Computed values

## rhombohedral barium indium antimonide (BaIn2Sb2) (No. 166)
r2SCAN+rVV10 results
400–700 nm absorption cross section per volume of a sphere in water in the small-particle limit: 8.9 μm²/μm³
700–1350 nm absorption cross section per volume of a sphere in water in the small-particle limit: 1.4 μm²/μm³

## hexagonal MgAg2Zn9 intermetallic (No. 191)
DFT (r2SCAN) results
400–700 nm absorption cross section per volume of a sphere in water in the small-particle limit: 6.8 μm²/μm³
700–1350 nm absorption cross section per volume of a sphere in water in the small-particle limit: 2.3 μm²/μm³

## monoclinic platinum telluride (Pt3Te2) (No. 15)
DFT (r2SCAN) results
400–700 nm absorption cross section per volume of a sphere in water in the small-particle limit: 15 μm²/μm³
700–1350 nm absorption cross section per volume of a sphere in water in the small-particle limit: 4.6 μm²/μm³

## cubic Ba3Pd4Au4 intermetallic (No. 217)
DFT (r2SCAN) results
400–700 nm absorption cross section per volume of a sphere in water in the small-particle limit: 21 μm²/μm³
700–1350 nm absorption cross section per volume of a sphere in water in the small-particle limit: 4.0 μm²/μm³

## orthorhombic Mg2Ga5Al intermetallic (No. 55)
DFT (r2SCAN) results
400–700 nm absorption cross section per volume of a sphere in water in the small-particle limit: 4.0 μm²/μm³
700–1350 nm absorption cross section per volume of a sphere in water in the small-particle limit: 0.93 μm²/μm³

## orthorhombic La6Zn5 intermetallic (No. 71)
DFT (r2SCAN) results
400–700 nm absorption cross section per volume of a sphere in water in the small-particle limit: 20 μm²/μm³
700–1350 nm absorption cross section per volume of a sphere in water in the small-particle limit: 5.2 μm²/μm³

## rhombohedral NiPt2Au intermetallic (No. 166)
DFT (r2SCAN) results
400–700 nm absorption cross section per volume of a sphere in water in the small-particle limit: 16 μm²/μm³
700–1350 nm absorption cross section per volume of a sphere in water in the small-particle limit: 3.2 μm²/μm³

## orthorhombic Sc4CS (No. 74)
DFT (r2SCAN) results
400–700 nm absorption cross section per volume of a sphere in water in the small-particle limit: 22 μm²/μm³
700–1350 nm absorption cross section per volume of a sphere in water in the small-particle limit: 8.2 μm²/μm³

## rhombohedral Ti2Pd3Au3 intermetallic (No. 155)
DFT (r2SCAN) results
400–700 nm absorption cross section per volume of a sphere in water in the small-particle limit: 9.4 μm²/μm³
700–1350 nm absorption cross section per volume of a sphere in water in the small-particle limit: 2.9 μm²/μm³

## tetragonal CaNiRhGa2 intermetallic (No. 119)
DFT (r2SCAN) results
400–700 nm absorption cross section per volume of a sphere in water in the small-particle limit: 21 μm²/μm³
700–1350 nm absorption cross section per volume of a sphere in water in the small-particle limit: 6.0 μm²/μm³

## hexagonal Ca2MgCu3 intermetallic (No. 194)
DFT (r2SCAN) results
400–700 nm absorption cross section per volume of a sphere in water in the small-particle limit: 36 μm²/μm³
700–1350 nm absorption cross section per volume of a sphere in water in the small-particle limit: 2.6 μm²/μm³

## tetragonal Zr2InAl2 intermetallic (No. 127)
DFT (r2SCAN) results
400–700 nm absorption cross section per volume of a sphere in water in the small-particle limit: 12 μm²/μm³
700–1350 nm absorption cross section per volume of a sphere in water in the small-particle limit: 5.1 μm²/μm³